First-principles data

* triclinic SrPuO8Se2 (space group P-1): r²SCAN electron effective mass at 7° from the b axis 16 m0
* monoclinic Li(H2SeO3)(HSeO3) (lithium trihydrogen selenite) (space group Pc): r²SCAN highest polar LO phonon frequency 3276 cm^-1
* orthorhombic V4Ag3CuO12 (space group Immm), -3% biaxial strain parallel to (001): PBEsol atomic volume 9.7 Å³/atom
* triclinic C8H9CoNO6(010) surface (space group P-1), outermost layer N, subsurface H: r2SCAN+rVV10 surface energy per unit area 0.27 J/m^2
* tetragonal ordered In0.5Al0.5P(001) surface (space group I-42d), outermost layer a half-occupied layer of InAl, subsurface 2 P, from the bulk band edges: HSE06 surface ionisation energy 5.37 eV
* monoclinic Nb4Zr2C3As3 (space group C2/c): r²SCAN resistivity–mean free path product along the worst axis 31.1 ×10⁻¹⁶ Ω m²
* Na3Tm2InSe6 (space group C2/m), In on Tm's site, in the growth that favours it most: r2SCAN+rVV10 with HSE06 band edges formation energy (charge +2, Fermi level at VBM) 0.51 eV, formation energy (charge 0, Fermi level at VBM) 0.02 eV
* SnGeO4 (space group Cmmm), F on O's site, site 4i at 0 0.32 0: r2SCAN with HSE06 band edges trap level Et − Ev (+/0) 2.95 eV, trap depth Ec − Et (+/0) 0.02 eV
* tetragonal InPbTl8Te6 (space group I4/m): r2SCAN+rVV10 net magnetization 0.00 μB/atom
* Bi14Mo5O36 (space group C2): r²SCAN bulk modulus of elasticity 71.9 GPa
* orthorhombic Hf2LiN3 (space group Cmcm): r²SCAN E_coh (SOC) 6.33 eV per atom
* RbBS2 (space group R-3c): r2SCAN+rVV10 shifted to the HSE06 gap ordinary refractive index at 589 nm 2.09, n (E ∥ c, λ = 589 nm) 1.71
* monoclinic In5Tb3S12 (space group P21/m): r²SCAN stiffness matrix element C11 123 GPa, stiffness matrix element C12 48.4 GPa, stiffness matrix element C13 50.2 GPa, stiffness matrix element C22 124 GPa, stiffness matrix element C23 30.6 GPa, stiffness matrix element C33 97.5 GPa
* orthorhombic CaBC5 (space group Amm2): PBEsol D_calc 2.45 g/cm3, formation energy ΔEcp relative to the most competing phases -24 meV per atom, density of states at the Fermi energy 0.21 per eV per atom
* Ag2CuCoO4 (space group P2/m): HSE06 (remark: without scattering by spins, k-mesh untested) lattice contribution to the a-axis thermal conductivity at room temperature (HSE06 + BTE) 37.55 W/(m K), bb component of the lattice thermal conductivity tensor at room temperature (BTE with HSE06 force constants) 45.29 W/(m K), component of the lattice thermal conductivity tensor along c at room temperature (DFT-HSE06, BTE) 39.37 W/(m K), mean lattice contribution to the thermal conductivity at room temperature with all elements monoisotopic (Boltzmann equation, HSE06) 41.91 W/(m K), lattice thermal conductivity (LTC) along the highest-LTC direction, HSE06-BTE, 300 K 45.29 W/(m K)
* TaCo4Au (space group F-43m): r²SCAN DOS(EF) 0.97 per eV per atom
* orthorhombic GaIn2Sr (space group Amm2): r²SCAN PDOS(EF) of strontium 4d orbitals per eV per atom of Sr 0.34, PDOS(EF) of indium 5s orbitals per eV per atom of In 0.061, PDOS(EF) of indium 5p orbitals per eV per atom of In 0.21, PDOS(EF) of gallium 4s orbitals per eV per atom of Ga 0.076, PDOS(EF) of gallium 4p orbitals per eV per atom of Ga 0.29
* orthorhombic Al2YCeO6 (space group Imm2): HSE06 largest unsigned sphere-projected magnetic moment among cerium sites 0.94 μ_B
* glassy B40Mo31Si10W19: r²SCAN (remark: a learned potential made the glass) material density 10.1 g/cm3
* tetragonal InPt2Y2 (space group P4/mbm): r²SCAN ħω_p 4.4 eV, Fermi velocity vF (rms) 0.52 ×10⁶ m/s, N_↑(EF) + N_↓(EF) 0.59 per eV per atom, λ 0.56, transport EPC parameter 0.57, phonon energy ħω where cumulative λtr(ω) reaches λtr/2 9.0 meV
* HfCoGe (space group P-62m): r²SCAN Co–Ge nearest-neighbor distance 2.46 Å, Hf–Co nearest-neighbor distance 2.64 Å
* Ta2MoIr (space group P4/mmm): r²SCAN magnitude of CQ(Mo) 3.27 MHz, highest zero-field quadrupole resonance frequency of the Mo nuclei 0.980 MHz
* tetragonal BiGaCo2Nb2 (space group I-42d): PBEsol atomic volume 16.6 Å³/atom
* monoclinic Pb13O10Br6 (space group C2/c): r²SCAN mean Pb Bader volume 26.6 Å³, mean O Bader volume 14.6 Å³, mean Br Bader volume 37.6 Å³
* tetragonal Al2BiS4 (space group P4/nnc), O_{S}, optimal growth conditions for forming the defect: r2SCAN with HSE06 band edges (remark: further charges may be stable) formation energy (charge 0, Fermi level at VBM) 1.12 eV
* rhombohedral MnCaSr3O6 (space group R-3c): r2SCAN+U Mn–O nearest-neighbor distance 1.95 Å, Ca–O nearest-neighbor distance 2.31 Å, Sr–O nearest-neighbor distance 2.58 Å
* trigonal YTbRb2O4 (space group P-3m1), Rb_{Tb}: HSE06 (remark: further charges may be stable; 4f levels left out) trap level Et − Ev (-/2-) 1.50 eV, trap depth Ec − Et (-/2-) 3.81 eV
* monoclinic CdLiKO2 (space group C2/m): r²SCAN atomic volume 15.2 Å³/atom
* zircon-type HfSiO4(110)/anti-Ruddlesden-Popper Ca4P2O(001): r2SCAN+rVV10 work per unit area to separate the interface into two free surfaces 0.644 J/m^2, minimum distance across the interface d_min 2.29 Å, dipole potential step across the interface 0.880 eV
* triclinic La2B4O9 (space group P-1): r²SCAN K/G 1.88, longitudinal speed of sound 6.97 km s⁻¹, transverse elastic wave velocity vt 3.89 km s⁻¹, mean sound speed 4.33 km s⁻¹, θ_Debye 592 K, lower limit of lattice thermal conductivity 1.7 W/(m K)
* SrGaAlS4 (space group P4/nbm): r²SCAN vibrational frequency with the highest IR intensity 326 cm^-1, integrated intensity of the strongest infrared absorption band 729 km/mol, combined IR intensity of all vibrational modes 2446 km/mol, highest polar LO phonon frequency 511 cm^-1
* rhombohedral GaRh2Ba (space group R-3m): r²SCAN real permittivity ε′ at 633 nm 0.88, imaginary part of the relative permittivity at 633 nm 12